Within r²SCAN, AgTaS3 (Cmcm, #63) is found to have a percent change of axes for 1 percent of volume (a) of 0.31, a percent change of axes for 1 percent of volume (b) of 0.57 and a percent change of axes for 1 percent of volume (c) of 0.12.

Within r²SCAN, the 3d core orbital of barium in tetragonal barium dioxide (reference: barium, in space group 229) is found to have a binding energy from the valence band top of 779.10 eV, a binding energy shift of -1.40 eV, an initial state part of the shift of -3.47 eV and a screening part of the shift of 2.07 eV.

Within r²SCAN, Ca2PtGa (P21/m, #11) is found to have a magnetisation of 0.029 T and a spin polarisation at Fermi level of 7 %.

Zn3BiI3 (Pm, #6) was studied in PBEsol+U, where its mean electron mass equals 0.07 m_e.

Au4Si (I-42m, #121) was studied in r²SCAN, where its energy of formation equals -0.02 eV/atom.

Within r²SCAN, TbPdTl (P-62m) is found to have a phonon-limited resistivity at 300 K of 54.0 μΩ cm.

Si7C (Amm2, #38) was studied in PET-OMat-S (machine-learned potential), where its volume equals 17.6 Å³/atom.

Within r²SCAN+U, Ba2Ni(BO3)2 (C2/m, #12) is found to have an energy above hull of 5 meV/atom and a density of 5.50 g/cm³.

ordered CdTe0.5Se0.25S0.25 (I-42m, #121) was studied in r²SCAN with spin–orbit coupling (remark: The undoped crystal's own electrons and holes change the coefficient by 10 μV/K or more up to 10¹⁸ per cm³ at 900 K, and the second set's often at heavier doping and lower temperature too. Those values hang on the gap, and on giving electrons and holes the same relaxation time. r2SCAN usually makes a gap too narrow. HSE06 gives these bands a gap of 1.16 eV), where its undoped conductivity over relaxation time (a, 600 K) equals 0.0015 ×10¹⁸ per Ω m s, its undoped conductivity over relaxation time (a, 900 K) equals 0.035 ×10¹⁸ per Ω m s, its undoped conductivity over relaxation time (c, 600 K) equals 0.0014 ×10¹⁸ per Ω m s and its undoped conductivity over relaxation time (c, 900 K) equals 0.035 ×10¹⁸ per Ω m s.

A neutral missing magnesium atom in Mg2YCu9 (C2/m, #12) (supercell of 36 atoms) was studied in r²SCAN+SOC, where its density of states within about 0.4 eV of the Fermi level equals 0.407 states/eV per atom.

Within r²SCAN, Sr2Au4SnGe3 (P-4m2) is found to have a nearest neighbours (Au–Ge) of 2.52 Å, a nearest neighbours (Au–Sn) of 2.76 Å and a nearest neighbours (Sr–Ge) of 3.43 Å.

Within mBEEF, SrSn5 (P6/mmm, #191) is found to have a volume of 28.1 Å³/atom.